DFT results

When Fm-3m potassium chloride (100) on top of F-43m gallium arsenide (110) is calculated with r2SCAN+rVV10 with HSE06 band edges, the VBM of the film relative to the substrate is -2.94 eV and the CBM of the film relative to the substrate is 2.35 eV. When P63/mmc indium monoselenide (0001) on top of P2/c gadolinium tantalate (010) is calculated with r2SCAN+rVV10 with HSE06 band edges (remark: 4f levels left out), the VBM of the film relative to the substrate is 2.63 eV and the CBM of the film relative to the substrate is -1.85 eV. We ran r2SCAN+rVV10 with HSE06 band edges on C2/c bismuth tetratitanate (100) on top of I4/mcm tribarium silicate (001) and found that its VBM of the film relative to the substrate is -1.25 eV and its CBM of the film relative to the substrate is -2.63 eV. We ran r2SCAN+rVV10 with HSE06 band edges on I-42d silver gallium telluride (110) on top of F-43m aluminum antimonide (110) (remark: not checked against measurements) and found that its VBM of the film relative to the substrate is -0.14 eV and its CBM of the film relative to the substrate is -0.63 eV.